DFT results

| Formula | Symmetry | Functional | Result |
|---|---|---|---|
| MgZn3O4 | R3m | PBE | unit-cell volume (hexagonal axes, 24 atoms) 299.2 Å³ |
| HfAuGa | F-43m | WC | volume of the unit cell (Z = 4) 239.3 Å³ |
| AlBiGe2 | Cc | r2SCAN+rVV10 | conventional cell volume (16 atoms) 435.7 Å³ |
| uranium diarsenide (UAs2) | P4/nmm | r2SCAN+rVV10 | unit cell volume 129.4 Å³; number of atoms in the cell 6; volume per atom 21.57 Å³ |
| Ba3Cu | Cmmm | PBEsol | cell volume 389.7 Å³; number of formula units Z 2 |
| Pd3Te4 | C2/m | HSE06 | unit cell volume 324.0 Å³; number of atoms in the cell 14; volume per atom 23.14 Å³ |
| CuSb3Ti2 | P-4m2 | PBEsol | unit cell volume (Z = 1) 114.8 Å³ |
| LaHTe2 | P21/m | BLYP | unit cell volume 266.2 Å³; number of formula units Z 2 |
| HInO2 | Pmn21 | PBEsol | cell volume (Z = 2) 79.42 Å³ |
| Br6LiRbTc | P-31c | r2SCAN+rVV10 | volume of the conventional unit cell 592.4 Å³; number of formula units Z 2 |
| BGaTa4 | P4/mcc | r2SCAN | unit cell volume (Z = 2) 182.4 Å³ |
| half-Heusler HfIrSb | - | r2SCAN | cell volume 250.0 Å³; number of atoms in the cell 12; volume per atom 20.84 Å³ |